YAlS₃(010) surface (space group Pnma), terminated by half a plane of Al over S; DFT-r2SCAN; surface energy σ 0.78 J/m^2
anti-CdCl2-type yttrium hypocarbide(0001) surface; r2SCAN+D4; surface energy σ 0.93 J/m^2
PdAu₂Sn₄(010) surface (space group C2/m), 4.2-Å-thick slab; PET-OMat-S (machine-learned potential); surface energy σ 0.55 J/m^2
CaMg₂Cu₂(010) surface (space group C2/m), 8.1-Å-thick slab; rev-vdW-DF2 (remark: doubtful: it includes the strain energy of another functional's geometry); surface energy σ 0.91 J/m^2